First-principles data

formula  space group  functional  result
K₂Na(O₂)₄  P1̄, No. 2  HSE06  calculated minimum direct band gap 0.65 eV
LiAgAt₂  P3m1, No. 156  HSE06  calculated minimum direct band gap 2.28 eV; calculated E_gap with SO coupling 1.44 eV; calculated direct band gap with SOC 1.44 eV
C₁₄H₁₆N₂O₆Zn  P1̄, No. 2  HSE06  calculated minimum direct band gap 4.39 eV; calculated E_gap with SO coupling 4.34 eV
KLaSiS₄  P2₁/m, No. 11  GW (G₀W₀@r2SCAN)  calculated minimum direct band gap 4.36 eV; QP weight at the VBM 0.78; CBM quasiparticle weight Z 0.80; calculated E_gap with SO coupling 4.31 eV; calculated direct band gap with SOC 4.36 eV